{"compound": "amorphous B60C17N15H8 at 2.468 g/cm³", "method": "r²SCAN+rVV10", "remark": "a learned potential made the glass", "electronic contribution to the dielectric constant": 8.98, "ε_static": 13.0}
{"compound": "Rh4Zn3As", "space_group": "P4/mmm", "method": "r2SCAN", "Re(ε) at 633 nm": 5.1, "imaginary part of the dielectric function at 633 nm": 22}
{"compound": "C6H16GeI2P2", "space_group": "P-1", "method": "r²SCAN+rVV10 shifted to the HSE06 gap", "direct optical absorption onset E_onset at 1 μm⁻¹ [eV]": 3.77, "calculated absorption edge offset above Eg [eV]": 0.21, "direct optical absorption onset E_onset at 10 μm⁻¹ [eV]": 3.88, "direct-transition absorption coefficient α(589 nm) [per μm]": 0.00, "ideal solar cell efficiency η (thickness L = 0.5 μm, direct absorption) [%]": 0.5}
{"compound": "monoclinic Ca₄PdIn", "space_group": "C2/c, No. 15", "method": "r2SCAN", "remark": "elastically unstable", "elastic stiffness C46 [GPa]": 5.2}
{"compound": "hexagonal titanium diboride", "system": "(10-10)-plane biaxial strain: -1.2%", "experimental value": "unstrained TiB2 (AlB2 type, P6/mmm): a = 3.03, c = 3.23 Å; unstrained TiB2 (hexagonal, hP3, P6/mmm): density = 4.5 g/cm³", "method": "r2SCAN", "c-axis lattice parameter [Å]": 3.183, "ρ [g/cm³]": 4.616, "mean nearest-neighbour (NN) spacing [Å]": 1.939, "minimum distance from B to its nearest neighbors [Å]": 1.733, "d_max from B to its first coordination shell [Å]": 1.750, "perpendicular strain ε⊥ along the (10-10) normal [%]": 0.302}
{"compound": "tetragonal MgPd₇Sb₂As₂", "space_group": "I4/mmm, No. 139", "method": "r2SCAN", "DOS(EF) (with SOC) [per eV per atom]": 0.44}
{"compound": "monoclinic BaMn₂TiSi₂O₁₀", "space_group": "P2₁/m, No. 11", "method": "r²SCAN+U", "valence-band effective DOS at 300 K [cm⁻³]": 4e+20, "energy offset ΔE to the next same-spin valence band [eV]": 0.01, "separation of the valence-band edges of the two spin channels [eV]": 0.69}
{"compound": "K₂HgO₂(001) (I4/mmm) on top of MgO(100) (Fm-3m)", "method": "r²SCAN+rVV10 with HSE06 band edges", "ΔEv (K₂HgO₂ relative to MgO) [eV]": 1.05, "ΔEc (K₂HgO₂ relative to MgO) [eV]": -2.36}